{"formula": "P63/mmc AgCoO2(0001) on Pnma NdGaO3(110)", "xc": "r2SCAN+rVV10", "work of separation [J/m2]": 1.80, "minimum interfacial distance [Å]": 2.09, "interface dipole [eV]": 0.201}